BaCuScTe3 [Cmcm], (011) surface, ending in Cu over 2 Te / r2SCAN+rVV10 / direction-averaged surface stress (tensile positive): 0.7 N/m
HfSe2S [P21/m] / hybrid DFT (HSE06) / computed energy band gap: 1.24 eV
Sr2Cr2OSe2F2 [I4/mmm] / DFT (r2SCAN) (remark: has imaginary modes; may be too low, without LO-TO splitting) / upper limit of the phonon spectrum: 551 1/cm
potassium yttrium scandium sulfide (K₄Y₃ScS₈) [R-3m] / r2SCAN+rVV10 / energy above the convex hull: 9 meV per atom / cohesive energy Ec: 5.01 eV atom⁻¹ / D_calc: 3.03 g/cm^3
Mn-Rh-Ag compound MnRh₅Ag₂ [I4/mmm] / hybrid DFT (HSE06) (remark: not the ground state) / magnetic moment per atom: 0.48 μB/atom
Am₂O₂At [C2/m] / DFT (r2SCAN) / 6d-projected local density of states at the Fermi level per eV per americium atom: 0.047 / 5f-projected local density of states at the Fermi level per eV per americium atom: 0.88 / 2p-projected local density of states at the Fermi level per eV per oxygen atom: 0.066 / 6p-projected local density of states at the Fermi level per eV per astatine atom: 0.030
TlVBr2F [P4/mmm] / r2SCAN+U+rVV10 / magnetic moment per atom: 0.00 μB/atom
RbSF₅ [Pnma] / hybrid DFT (HSE06) / computed minimum direct band gap: 6.56 eV / computed Eg (with SOC): 6.56 eV
hafnium tin antimonide (Hf₂SnSb₃) [P-4m2] / DFT (r2SCAN) / imaginary part of the interband dielectric function at 3 eV: 20 / imaginary part of the interband dielectric function at 5 eV: 13
Tb5ZnTe4 [I4/m] / r2SCAN+rVV10 (remark: 4f moments left out) / magnetic moment per atom: 0.00 μB/atom
NpNBr [R-3m] / r2SCAN+rVV10 / electron effective mass in the ab plane: 0.82 m₀
La-Zn-Sn compound La₆ZnSn₂ [P-62m] / DFT (r2SCAN) / zz component of the Zn electric-field-gradient tensor in its principal axis system: -0.63 ×10²¹ V/m² / η of the EFG at Zn: 0.00 / size of the Zn NMR quadrupolar coupling CQ: 1.84 MHz / highest NQR transition frequency for Zn: 0.553 MHz / zz component of the Sn electric-field-gradient tensor in its principal axis system: -1.33 ×10²¹ V/m² / η of the EFG at Sn: 0.00
cesium gallium neptunium bromide (CsGaNpBr₆) [P312] / r2SCAN+rVV10 / shortest Np–Br distance: 2.77 angstrom / shortest Ga–Br distance: 3.03 angstrom / shortest Cs–Br distance: 3.54 angstrom
Sr₉Te₂SeC₉ [P-62m] / DFT (r2SCAN) / hole effective mass mh* harmonically averaged over directions: 0.668 m₀
Y3Mg3Pd2Pt [P-62m] / DFT (r2SCAN) / Y 4d PDOS per atom integrated over occupied states: 2.1 / EF-referenced center of mass of the occupied Y 4d partial DOS: -2.16 eV / Pd 4d PDOS per atom integrated over occupied states: 9.4 / EF-referenced center of mass of the occupied Pd 4d partial DOS: -3.46 eV / Pt 5d PDOS per atom integrated over occupied states: 9.3 / EF-referenced center of mass of the occupied Pt 5d partial DOS: -3.56 eV
Ti-Co-Rh compound Ti₃CoRh₂ [P4/mmm] / r2SCAN + SOC / orbital magnetic moment of cobalt with spins along c: 0.044 μ_B / orbital magnetic moment of rhodium with spins along c: 0.001 μ_B / orbital moment μL of Co for spins parallel to the a axis: 0.043 μ_B / orbital moment μL of Rh for spins parallel to the a axis: 0.004 μ_B